SrTa2Ir2 [I4/mmm] by DFT-r2SCAN => mass per unit volume 13.01 g/cm3, energy above the lowest-energy combination of other phases -10 meV/atom, energy of cohesion 6.93 eV/atom, density of states at the Fermi level 0.56 per eV per atom
Hf4N3 [#166] by DFT-r2SCAN => mass per unit volume 13.58 g/cm3, energy of cohesion 7.44 eV/atom, density of states at the Fermi level 0.295 per eV per atom
melt-quenched amorphous Co–Nb–Al–Si (58 at.% Co, 18 at.% Nb, 7 at.% Al and 17 at.% Si) by DFT-r2SCAN (remark: a learned potential made the glass) => mass density ρm 7.745 g/cm3, ⟨CN⟩ 12.305, avg. bond length 2.602 Å, E_form -0.164 eV/atom
CsLi2F3 [Immm] by DFT-r2SCAN => mass per unit volume 4.199 g/cm3, average nearest-neighbour interatomic distance 2.128 Å, cell parameter a 4.008 Å, b lattice parameter 4.010 Å, c 10.03 Å, avg. NN distance at the Li site (5 neighbors) 2.055 Å